Calculated properties

| compound | space group | theory | result |
|---|---|---|---|
| monoclinic Mo4N3Nb | C2/m | DFT-LDA | volume of the unit cell 181.4 Å³; number of atoms in the cell 16; volume per atom 11.34 Å³ |
| orthorhombic potassium perchlorate | - | revPBE+D3 | unit cell volume 382.1 Å³; number of atoms in the cell 24 |
| tetragonal C2GeSi3 | I-4m2 | GGA-PBEsol | cell volume 157.3 Å³; number of formula units Z 2; volume per atom 13.11 Å³ |
| orthorhombic B2Co2Nb | Cmc21 | r²SCAN | conventional cell volume (Z = 4) 192.0 Å³; volume per atom 9.601 Å³ |
| KNaC2 | Pmmn | GGA-PBEsol | unit cell volume 157.0 Å³; number of formula units Z 2 |
| monoclinic CCa2Fe2Ga2 | C2/m | PET-OMat-S (machine-learned potential) | unit cell volume 244.6 Å³; number of formula units Z 2; volume per atom 17.47 Å³ |
| monoclinic BiFHfO3 | Pc | HSE | unit cell volume 169.6 Å³; number of formula units Z 2 |
| CaSc16Al47 | I4/mmm | r²SCAN | unit cell volume (Z = 2) 2221 Å³; volume per atom 17.35 Å³ |
| orthorhombic Au2IrZn3 | Amm2 | r²SCAN | volume of the conventional unit cell (Z = 2) 180.0 Å³ |
| ZnGa2Se2Te2 | C2 | GGA-PBEsol | unit cell volume (14 atoms) 373.6 Å³; volume per atom 26.68 Å³ |
| GeSi3 | Cm | DFT-LDA | unit cell volume (16 atoms) 333.9 Å³; volume per atom 20.87 Å³ |
| monoclinic C5NNb3Ta3 | C2 | PET-OMat-S (machine-learned potential) | unit-cell volume 293.0 Å³; number of atoms in the cell 24 |
| monoclinic Ba2LaMnO5 | P21 | PBE+U | unit cell volume 337.5 Å³; number of atoms in the cell 18 |
| trigonal Cd3HgSTe3 | P3m1 | BEEF-vdW | unit-cell volume 278.1 Å³; number of formula units Z 1 |
| trigonal Au2Ga2SrY | P-3m1 | HSE | cell volume 138.5 Å³; number of atoms in the cell 6 |
| CaCdSn3O8 | Cm | r2SCAN+rVV10 | conventional cell volume 352.1 Å³; number of formula units Z 2; volume per atom 13.54 Å³ |
| monoclinic CuHfKSe3 | P21/m | r²SCAN | unit cell volume (12 atoms) 299.4 Å³; volume per atom 24.95 Å³ |
| orthorhombic Ag3PSe4 | Pmn21 | r²SCAN | unit cell volume 389.6 Å³; number of atoms in the cell 16 |
| tetragonal Al2GaInSb4 | P-42m | r2SCAN+rVV10 | unit cell volume 242.2 Å³; number of formula units Z 1 |
| SiSn | R3m | GFN1-xTB (tight binding) | cell volume V (hexagonal axes) 1153 Å³; number of formula units Z 21 |
| trigonal AlMoNb | P3m1 | GGA-PBEsol | volume of the unit cell 48.10 Å³; number of atoms in the cell 3 |
| δ-dinickel silicide | - | MACE-MPA-0 (machine-learned potential) | cell volume V 131.4 Å³; number of formula units Z 4 |
| orthorhombic AgCsLuTe3 | Cmcm | r2SCAN+rVV10 | volume of the conventional unit cell 821.5 Å³; number of formula units Z 4 |
| orthorhombic Hf4N8SnZr | Amm2 | GGA-PBEsol | conventional cell volume 332.2 Å³; number of atoms in the cell 28 |